Formula, Symmetry, Theory, Result
Rb3TaPo3Se, R3m, r2SCAN+rVV10, electron density of states mass 2.0 m_e; effective density of conduction states at 300 K 7e+19 per cm³; distance to the next conduction band 0.00 eV; hole mass 0.74 m_e; hole density of states mass 0.79 m_e; effective density of valence states at 300 K 1.7e+19 per cm³
Li3SmAs2, P-3m1, r²SCAN, electron density of states mass 0.88 m_e; effective density of conduction states at 300 K 2.1e+19 per cm³; distance to the next conduction band 2.26 eV; hole mass 0.32 m_e; hole density of states mass 0.53 m_e; effective density of valence states at 300 K 9.7e+18 per cm³
chalcopyrite CdGeP2, -, r²SCAN, electron density of states mass 0.11 m_e; effective density of conduction states at 300 K 8.9e+17 per cm³; distance to the next conduction band 0.34 eV; hole mass 0.34 m_e; hole density of states mass 0.35 m_e; effective density of valence states at 300 K 5.3e+18 per cm³
Na3Al(HPO4)(PO4)(OH), C2/m, r²SCAN, electron density of states mass 0.53 m_e; effective density of conduction states at 300 K 9.6e+18 per cm³; distance to the next conduction band 2.18 eV; hole mass 44 m_e; hole density of states mass 19 m_e; effective density of valence states at 300 K 2.1e+21 per cm³
CeGaO3, Pnma, r2SCAN+U, electron density of states mass 19 m_e; effective density of conduction states at 300 K 2.1e+21 per cm³; distance to the next conduction band of its spin 0.00 eV; distance to the conduction bottom of the other spin 0.07 eV; hole mass 19 m_e; hole density of states mass 8.1 m_e
NaMg2RhH8, P-3m1, r²SCAN, electron density of states mass 1.2 m_e; effective density of conduction states at 300 K 3.2e+19 per cm³; distance to the next conduction band 2.16 eV; hole mass 1.9 m_e; hole density of states mass 1.8 m_e; effective density of valence states at 300 K 6.2e+19 per cm³
Ba6PtO5, C2/m, r²SCAN, electron density of states mass 1.8 m_e; effective density of conduction states at 300 K 5.8e+19 per cm³; distance to the next conduction band 0.19 eV; hole mass 1.0 m_e; hole density of states mass 3.7 m_e; effective density of valence states at 300 K 1.8e+20 per cm³
NaSrPS4, P2_1/m, r2SCAN+rVV10, electron density of states mass 0.96 m_e; effective density of conduction states at 300 K 2.4e+19 per cm³; distance to the next conduction band 0.48 eV; hole mass 1.1 m_e; hole density of states mass 3.4 m_e; effective density of valence states at 300 K 1.5e+20 per cm³
Ca4Zn3FeSi8O24, P1, r2SCAN+U, electron density of states mass 0.30 m_e; effective density of conduction states at 300 K 4.1e+18 per cm³; distance to the next conduction band of its spin 0.43 eV; distance to the conduction bottom of the other spin 0.04 eV; hole density of states mass 14 m_e; effective density of valence states at 300 K 1.3e+21 per cm³
C20H10F2N2O2, P-1, r2SCAN+rVV10, electron density of states mass 6.6 m_e; effective density of conduction states at 300 K 4.2e+20 per cm³; distance to the next conduction band 0.16 eV; hole mass 4.7 m_e; hole density of states mass 8.9 m_e; effective density of valence states at 300 K 6.7e+20 per cm³
Ca2CrHfO6, P2_1/c, r2SCAN+U, electron density of states mass 4.8 m_e; effective density of conduction states at 300 K 2.7e+20 per cm³; distance to the next conduction band of its spin 0.00 eV; distance to the conduction bottom of the other spin 1.43 eV; hole mass 5.7 m_e; hole density of states mass 8.8 m_e
C15H11ClO, P-1, r2SCAN+rVV10, electron density of states mass 6.5 m_e; effective density of conduction states at 300 K 4.1e+20 per cm³; distance to the next conduction band 0.43 eV; hole mass 9.5 m_e; hole density of states mass 8.0 m_e; effective density of valence states at 300 K 5.7e+20 per cm³